Computed values

Q: What does DFT (r2SCAN) give for Bi7O5F11 (space group C2)?
A: The S_vib(50 K) is 85 J/(mol K), the S_vib(100 K) is 239 J/(mol K), the S_vib(200 K) is 501 J/(mol K), the S_vib(298 K) is 692 J/(mol K), the S_vib(600 K) is 1065 J/(mol K) and the S_vib(1000 K) is 1352 J/(mol K).